Formula  Symmetry  Functional  Result
HfNCl  R-3m  r²SCAN+rVV10  rms displacement along one axis at 298 K (Hf) 0.065 Å; rms displacement along one axis at 298 K (N) 0.072 Å; rms displacement along one axis at 298 K (Cl) 0.091 Å
La2RhIrAs2O2  P-4m2  r²SCAN  mean Bader charge (La) 1.99 e; mean Bader charge (Rh) -0.23 e; mean Bader charge (Ir) -0.54 e; mean Bader charge (As) -0.26 e; mean Bader charge (O) -1.35 e